{"compound": "KZr2(AsO4)3", "space_group": "R-3c", "method": "r2SCAN meta-GGA", "gravimetric heat capacity at constant volume (298 K) [J/(g K)]": 0.520}
{"compound": "Tm2Cr2C3", "space_group": "C2/m", "method": "r2SCAN meta-GGA", "enthalpy of formation [eV atom⁻¹]": -0.40}
{"compound": "Au₃AgBi₂", "space_group": "I4/mmm", "method": "r2SCAN meta-GGA", "V/N [A^3/atom]": 24.0}
{"compound": "ZnVO(PO₄)", "space_group": "C2/c", "method": "r2SCAN+U", "avg. spin mag. moment per V (own + induced) [μ_B]": 2}
{"compound": "BaSrCdAs₂", "space_group": "Cmc2₁", "system": "-3% (001) biaxial strain, out-of-plane dimension fixed", "method": "DFT (PBEsol)", "min. optical phonon freq. at Γ (imag. as negative) [cm^-1]": 63.09}
{"compound": "Tutton salt Rb₂Mg(SeO₄)₂·6H₂O", "method": "HSE06 hybrid DFT", "computed direct band gap [eV]": 6.23, "computed Eg^SOC [eV]": 6.23}
{"compound": "ordered K₀.₅Li₀.₅F", "space_group": "P4/nmm", "method": "r2SCAN+SOC", "r²SCAN energy gap with spin-orbit interaction [eV]": 7.58}
{"compound": "In₂Ga₃BAs₆", "space_group": "Pmm2", "method": "DFT (PBEsol)", "min. optical phonon freq. at Γ (imag. as negative) [cm^-1]": 37.01}